Calculated properties

Crystal	Symmetry	Case	Functional	Result
Co4Ti3Ni	Im-3m	-	PBEsol+DMFT	electronic heat capacity coefficient γ 34.320 mJ/(mol K²)
Zr2CoNiSb2	P-4m2	on the lattice of Zr2CoNiBi2	PBEsol+DMFT	electronic heat capacity coefficient γ 7.170 mJ/(mol K²)
ordered Si0.25Ge0.75O2	C2	-	PET-OMAD-S (machine-learned potential)	mean linear thermal expansion coefficient at 300 K 17.64 10⁻⁶/K; mean Grüneisen parameter at 300 K 0.477; heat capacity at constant pressure at 300 K 51.87 J/(mol K); entropy at 298.15 K 56.88 J/(mol K)
(0001)-oriented Pd3NiSb8 surface	R-3	7.4 Å thin film	PBEsol+DMFT	electronic heat capacity coefficient γ 27.78 mJ/(mol K²)